DFT results

CsIr(PO4)2 [R-3, No. 148] by r²SCAN -> energy above the convex hull 22 meV atom⁻¹, atomisation energy per atom 5.00 eV atom⁻¹, N(EF) 0.19 per eV per atom, Sommerfeld constant without mass enhancement 5.4 mJ/(mol K²), ρ 4.62 g/cm^3, E_form (SOC) -1.909 eV atom⁻¹
intermetallic Ni9CuSn2 [P4/mmm, No. 123] by r²SCAN -> energy above the convex hull 45 meV atom⁻¹, atomisation energy per atom 4.40 eV atom⁻¹, N(EF) 0.84 per eV per atom, Sommerfeld constant without mass enhancement 23.8 mJ/(mol K²), ρ 9.59 g/cm^3, E_form (SOC) -0.044 eV atom⁻¹